Computed values

formula, symmetry, functional, remark, result
Se, Cmcm, BEEF-vdW, -, cell volume 285.8 Å³; number of atoms in the cell 8
Mo2Ti, P4/nmm, GGA-PBEsol, -, unit-cell volume 93.31 Å³; number of formula units Z 2
Zn2Hg2CdTe5, R3m, LDA, -, unit-cell volume (hexagonal axes) 910.5 Å³; number of formula units Z 3; volume per atom 30.35 Å³
Nowotny–Juza lithium zinc phosphide, -, revPBE+D3, -, cell volume 174.1 Å³; number of formula units Z 4
Cu2MgY6, Immm, r²SCAN, -, volume of the unit cell 971.3 Å³; number of formula units Z 4
Pt3SiGe, Cmcm, r²SCAN, -, unit cell volume 312.9 Å³; number of formula units Z 4
Zn4PtPd2, Cmmm, r²SCAN, -, conventional cell volume 213.9 Å³; number of formula units Z 2
Cu3As2O8, P-1, GGA-PBEsol, not the ground state, unit cell volume 154.3 Å³; number of atoms in the cell 13
Al5InP3N3, P3m1, GGA-PBEsol, -, cell volume 190.7 Å³; number of formula units Z 1
Zn4MoZr, F-43m, HSE, -, cell volume 364.0 Å³; number of formula units Z 4
HgTl2SiTe4, I-42m, HSE, -, volume of the unit cell (Z = 2) 523.7 Å³
K, Im-3m, optB88-vdW, -, conventional cell volume 123.8 Å³; number of atoms in the cell 2; volume per atom 61.89 Å³